{"compound": "K₂Be₂AmF₈", "space_group": "R-3m", "method": "r²SCAN shifted to the HSE06 gap", "calculated onset above band gap [eV]": 1.44, "onset of direct absorption at 10 per μm [eV]": 4.65, "direct absorption at 589 nm [per μm]": 0.00, "efficiency of an ideal solar cell 0.5 μm thick by direct absorption [%]": 4.9}